ordered Rb0.25Li0.75NO3 [R32, #155]
functional: r2SCAN shifted to the HSE06 gap
refractive index at long wavelengths: 1.62
electronic permittivity: 2.63
refractive index at 589 nm: 1.64
birefringence at long wavelengths: 0.280
birefringence at 589 nm: 0.300
Abbe number: 39

CdI2-type GeI2 [P-3m1]
functional: r2SCAN+rVV10 shifted to the HSE06 gap
refractive index at long wavelengths: 2.79
electronic permittivity: 7.81
refractive index at 589 nm: 3.12
birefringence at long wavelengths: 0.140
birefringence at 589 nm: 0.232
onset of direct absorption at 1 per μm: 2.78 eV

C17H23Cl2N3O2Zn [P1, #1]
functional: r2SCAN+rVV10 shifted to the HSE06 gap
refractive index at long wavelengths: 1.71
electronic permittivity: 2.91
refractive index at 589 nm: 1.74
birefringence at long wavelengths: 0.219
birefringence at 589 nm: 0.259
Abbe number: 25

CaC2 (calcium dicarbide) [R-3m, #166]
functional: r2SCAN shifted to the HSE06 gap
refractive index at long wavelengths: 1.92
electronic permittivity: 3.68
refractive index at 589 nm: 1.97
birefringence at long wavelengths: 0.369
birefringence at 589 nm: 0.415
Abbe number: 25
measured: CaC2 (I4/mmm): size of the birefringence = 0.05 (at 589 nm); CaC2 (tetragonal, I4/mmm): refractive index = 1.75 (at 589 nm, single value)